First-principles data

In4P2AsSb [#156], ε_biax = -3% in the (0001) plane, all other strains zero by r²SCAN => mean distance to the nearest neighbour 2.574 Å, shortest distance from Sb to its first shell of neighbours 2.702 Å, longest distance from Sb to its first shell of neighbours 2.786 Å
Ta3Pd2 [#139], ε_biax = +2% in the (001) plane, all other strains zero by r²SCAN => mean distance to the nearest neighbour 2.779 Å, shortest distance from Ta to its first shell of neighbours 2.749 Å, longest distance from Ta to its first shell of neighbours 3.350 Å
PtSe2O6F2 [P-3], on the lattice of PtS2O6F2 by r2SCAN+rVV10 => mean distance to the nearest neighbour 1.752 Å, mean distance from the Se site to its 4 nearest neighbours 1.732 Å
dimanganese arsenide (Mn2As), (110)-cut slab, ca. 8 Å thick, outermost manganese exchanged for cobalt by GGA-PBEsol (remark: doubtful) => mean distance to the nearest neighbour 2.276 Å, height between the outermost atoms 5.803 Å, distance from a replaced site to the nearest atom of the rest of the film 2.239 Å
Ba2Ag2AsSb [#187], (11-20)-oriented surface, 7.0 Å thick layer by r²SCAN => mean distance to the nearest neighbour 2.859 Å, distance between the film's outermost nuclei 5.203 Å, shortest distance between two atoms 2.568 Å
VPbO2 [#166], spin arrangement: tetrahedral by GGA-PBEsol => mean distance to the nearest neighbour 2.139 Å
Sr2PdO4 [#55], (010)-oriented surface, 9.8 Å thick layer by HSE => mean distance to the nearest neighbour 2.121 Å, distance between the film's outermost nuclei 8.553 Å, shortest distance between two atoms 2.010 Å
Pt2NiAgCo8 [#10], constrained to the Pt2NiAgCu8 lattice by GGA-PBEsol => mean distance to the nearest neighbour 2.475 Å, mean distance from the Co site to its 12 nearest neighbours 2.590 Å
ordered In0.5Ga0.5As [#8], ε_biax = +1.5% in the (001) plane, all other strains zero by r²SCAN => mean distance to the nearest neighbour 2.529 Å, shortest distance from In to its first shell of neighbours 2.622 Å, longest distance from In to its first shell of neighbours 2.668 Å
CaCd2S3 [#12], constrained to the CaMg2S3 lattice by GGA-PBEsol => mean distance to the nearest neighbour 2.638 Å, mean distance from the Cd site to its 6 nearest neighbours 2.647 Å
Ta5NbW6 [#71], (001)-oriented surface, 20.4 Å thick layer by r²SCAN => mean distance to the nearest neighbour 2.769 Å, distance between the film's outermost nuclei 18.17 Å, shortest distance between two atoms 2.742 Å
TaSn2S6 [#148], under +2.25% shear between [11-20] and [0001] by r2SCAN+rVV10 => mean distance to the nearest neighbour 2.497 Å, shortest distance from Ta to its first shell of neighbours 2.469 Å, longest distance from Ta to its first shell of neighbours 2.471 Å